Computed values

We ran r2SCAN+rVV10 with HSE06 band edges on BeS(110) covered by RbLuS2(10-14) and found that its valence band offset (RbLuS2 relative to BeS) is 1.05 eV and its conduction band offset (RbLuS2 relative to BeS) is 0.21 eV.

When P-421m BaTe3(001) on I-42d CaGeN2(001) is calculated with r2SCAN+rVV10 with HSE06 band edges, the valence band offset (BaTe3 relative to CaGeN2) is 0.09 eV and the conduction band offset (BaTe3 relative to CaGeN2) is -2.54 eV.

When AgGaSe2(101) covered by Li2Te(110) is calculated with r2SCAN+rVV10 with HSE06 band edges, the valence band offset (Li2Te relative to AgGaSe2) is -0.00709 eV and the conduction band offset (Li2Te relative to AgGaSe2) is 1.52 eV.

When P-43m Cu3VSe4(110) on Pca21 Bi2MoO6(100) is calculated with r2SCAN+rVV10 with HSE06 band edges, the valence band offset (Cu3VSe4 relative to Bi2MoO6) is 2.14 eV and the conduction band offset (Cu3VSe4 relative to Bi2MoO6) is 0.796 eV.

When cubic La2O3(110) covered by BaH2(011) is calculated with r2SCAN+rVV10 with HSE06 band edges, the valence band offset (BaH2 relative to La2O3) is 0.81 eV.

When Sr2Sn(100) covered by GdNbO4(010) is calculated with r2SCAN+rVV10 with HSE06 band edges (remark: 4f levels left out), the valence band offset (GdNbO4 relative to Sr2Sn) is -4.83 eV and the conduction band offset (GdNbO4 relative to Sr2Sn) is -0.173 eV.

When Ba2BiSbO6(10-14) covered by SiC(110) (F-43m) is calculated with r2SCAN+rVV10 with HSE06 band edges, the valence band offset (SiC relative to Ba2BiSbO6) is -0.0144 eV and the conduction band offset (SiC relative to Ba2BiSbO6) is -0.492 eV.

When P-4m2 AlInP2(100) [zincblende (110)] on I-42d CdSnP2(110) is calculated with r2SCAN+rVV10 (remark: not checked against measurements), the valence band offset (AlInP2 relative to CdSnP2) is -0.33 eV and the conduction band offset (AlInP2 relative to CdSnP2) is 0.64 eV.

We ran r2SCAN+rVV10 with HSE06 band edges on Ta3N5(110) covered by Cu2ZnGeS4(001) and found that its valence band offset (Cu2ZnGeS4 relative to Ta3N5) is 1.20 eV and its conduction band offset (Cu2ZnGeS4 relative to Ta3N5) is 0.627 eV.

When ZnV2O6(201) covered by MgS(100) is calculated with r2SCAN+rVV10 with HSE06 band edges, the valence band offset (MgS relative to ZnV2O6) is 2.73 eV and the conduction band offset (MgS relative to ZnV2O6) is 2.98 eV.

When Mg2GeO4(110) covered by AlAs(110) is calculated with r2SCAN+rVV10 with HSE06 band edges, the valence band offset (AlAs relative to Mg2GeO4) is 2.63 eV and the conduction band offset (AlAs relative to Mg2GeO4) is -0.64 eV.

We ran r2SCAN+rVV10 with HSE06 band edges on SrCuAs(11-20) covered by Ag4SiO4(101) and found that its valence band offset (Ag4SiO4 relative to SrCuAs) is -1.61 eV and its conduction band offset (Ag4SiO4 relative to SrCuAs) is -0.34 eV.

When Cu2ZnGeS4(001) covered by CaTe(100) is calculated with r2SCAN+rVV10 with HSE06 band edges, the valence band offset (CaTe relative to Cu2ZnGeS4) is -0.05 eV and the conduction band offset (CaTe relative to Cu2ZnGeS4) is 0.31 eV.

When ZnTe(110) covered by RuAl2(111) is calculated with r2SCAN+rVV10 with HSE06 band edges, the valence band offset (RuAl2 relative to ZnTe) is 0.791 eV and the conduction band offset (RuAl2 relative to ZnTe) is -0.649 eV.

When Cu3PSe4(010) covered by LiI(111) is calculated with r2SCAN+rVV10 with HSE06 band edges, the valence band offset (LiI relative to Cu3PSe4) is -0.866 eV and the conduction band offset (LiI relative to Cu3PSe4) is 3.03 eV.

When Cu2O(110) covered by TiS3(001) is calculated with r2SCAN+rVV10 with HSE06 band edges, the valence band offset (TiS3 relative to Cu2O) is -0.0222 eV and the conduction band offset (TiS3 relative to Cu2O) is -0.888 eV.